DFT results

We ran r²SCAN on Ca₈Pt₂Cu [#8] and found that its cell volume V is 671.7 Å³ and its number of atoms in the cell is 22.
We ran r2SCAN+rVV10 on NbCoP₂ [#164] and found that its unit cell volume (Z = 1) is 54.80 Å³ and its volume per atom is 13.70 Å³.
We ran PET-OMAD-S (machine-learned potential) on Sb₃In₂ [#164] (remark: doubtful: it relaxed to a cell whose proportions differ from the given one's by over 8%) and found that its unit-cell volume is 143.6 Å³ and its number of atoms in the cell is 5.
We ran r2SCAN+U on Cr4Si2O7Br2 [Pc] and found that its volume of the unit cell is 874.2 Å³ and its number of atoms in the cell is 60.
We ran GGA-PBEsol on Ti₅TaAl₂C₄ [#156] and found that its volume of the unit cell (Z = 1) is 150.2 Å³ and its volume per atom is 12.52 Å³.
When hollandite KIr₄O₈ [#87] is calculated with GGA-PBE, the unit cell volume (Z = 2) is 326.5 Å³ and the volume per atom is 12.56 Å³.
We ran r2SCAN+U on RbMnF₄ [#12] and found that its cell volume V (24 atoms) is 379.9 Å³.
When HfTi₃N₄ [#123] is calculated with GFN1-xTB (tight binding), the conventional cell volume is 75.60 Å³, the number of formula units Z is 1 and the volume per atom is 9.450 Å³.
We ran r2SCAN+U on CoCrHTeO6 [Pc] and found that its cell volume is 197.6 Å³, its number of formula units Z is 2 and its volume per atom is 9.880 Å³.
When AlInTe₂ [#8] is calculated with GGA-PBEsol, the cell volume is 218.2 Å³ and the number of formula units Z is 2.
We ran r²SCAN on W2GeSi [P-6m2] and found that its unit cell volume is 61.32 Å³ and its number of formula units Z is 1.
When zircon-type YAsO₄ [#141] is calculated with PET-OMAD-S (machine-learned potential), the unit cell volume (24 atoms) is 316.8 Å³.